DFT results

wurtzite cadmium telluride [No. 186], Cd_i, in the growth that favours it most by r2SCAN+rVV10 with HSE06 band edges (remark: further charges may be stable) -> formation energy (E_F = E_g/2) 1.27 eV
N8Si6Sr [No. 44], V_Sr, in the growth that favours it most by r2SCAN with HSE06 band edges -> formation energy (E_F = E_g/2) 4.02 eV